Computed values

- 2H-SiC in P63mc: DFT-PBEsol unit cell volume 41.58 Å³, number of atoms in the cell 4
- Ti<sub>6</sub>ZnSn in P4/mmm, No. 123: MACE-MPA-0 (machine-learned potential) unit cell volume (Z = 1) 136.9 Å³
- K<sub>2</sub>InCuCl<sub>6</sub> in Fm-3m, No. 225: DFT (r2SCAN) unit cell volume 1009 Å³, number of atoms in the cell 40
- Be<sub>2</sub>Si<sub>2</sub>P<sub>3</sub>As in C2, No. 5: DFT-PBEsol unit cell volume (16 atoms) 273.9 Å³, volume per atom 17.12 Å³
- Ti<sub>2</sub>Mo in I4/mmm, No. 139: EAM (force field) unit cell volume (Z = 2) 100.8 Å³
- Cu2MgSnS2Se2 in C2: DFT (LDA) unit cell volume 343.7 Å³, number of atoms in the cell 16
- MgAl<sub>2</sub>Se<sub>4</sub> spinel: r2SCAN0 unit cell volume 1227 Å³, number of formula units Z 8
- HgAl<sub>2</sub>Se<sub>2</sub> in P-6m2, No. 187: r2SCAN+rVV10 unit cell volume 133.3 Å³, number of atoms in the cell 5, volume per atom 26.66 Å³
- RuCoNiSi6 in I4mm: DFT-PBE unit cell volume (18 atoms) 247.2 Å³
- AgAl in C2/m: PET-MAD-S 1.6 (machine-learned potential) unit cell volume (Z = 8) 264.2 Å³
- wolframite-type magnesium tungsten oxide: DFT (r2SCAN) unit cell volume (Z = 2) 131.1 Å³, volume per atom 10.93 Å³
- PdSnS in Pca21: DFT-PBEsol unit cell volume 228.1 Å³, number of formula units Z 4, volume per atom 19.01 Å³
- ScAlN<sub>2</sub> in Imma, No. 74: MACE-MPA-0 (machine-learned potential) unit cell volume 323.4 Å³, number of atoms in the cell 32
- Lu<sub>2</sub>O<sub>2</sub>Se (lutetium oxyselenide) in P-3m1, No. 164: r2SCAN+D3(BJ) unit cell volume (5 atoms) 78.60 Å³
- Pd<sub>2</sub>PSb<sub>2</sub>I in P2<sub>1</sub>, No. 4: PET-OMat-S (machine-learned potential) unit cell volume (Z = 2) 273.5 Å³, volume per atom 22.80 Å³
- AlWO<sub>4</sub> in C2/m, No. 12: r2SCAN+U unit cell volume 237.8 Å³, number of atoms in the cell 24
- Mo<sub>2</sub>CoNi in Pmmm, No. 47: DFT-PBE unit cell volume (4 atoms) 52.25 Å³
- ε-indium monoselenide: PET-OMat-S+D3(BJ) (machine-learned potential) unit cell volume 234.3 Å³, number of formula units Z 4
- In<sub>4</sub>P<sub>2</sub>AsSb in Cm, No. 8: DFT-PBEsol unit cell volume 452.5 Å³, number of atoms in the cell 16
- MnGaAl<sub>2</sub> in I4/mmm, No. 139: PET-OMat-S (machine-learned potential) unit cell volume 114.0 Å³, number of atoms in the cell 8
- NiCoO2 in R-3m: CHGNet 0.3.0 (machine-learned potential) unit cell volume (hexagonal axes, Z = 3) 122.3 Å³, volume per atom 10.19 Å³
- Sr<sub>5</sub>CaAg<sub>4</sub>Hg<sub>2</sub> in C2/m, No. 12: DFT (LDA) unit cell volume 628.2 Å³, number of formula units Z 2
- CaZnPb in P63/mmc: DFT (r2SCAN) unit cell volume (6 atoms) 156.9 Å³
- TaVS5 in I4mm: DFT-PBE unit cell volume (Z = 2) 446.2 Å³